Computed values

TaIrB3 (Cmcm) by r2SCAN -> product of resistivity and electron mean free path along the least favourable axis 26.2 ×10⁻¹⁶ Ω m²
Mg14SnBi (Amm2) by r2SCAN -> product of resistivity and electron mean free path along the least favourable axis 16.9 ×10⁻¹⁶ Ω m²
Ag4As (I4/m) by r2SCAN -> product of resistivity and electron mean free path along the least favourable axis 18.8 ×10⁻¹⁶ Ω m²
BaCa2Ga4 (Immm) by r2SCAN -> product of resistivity and electron mean free path along the least favourable axis 34.2 ×10⁻¹⁶ Ω m²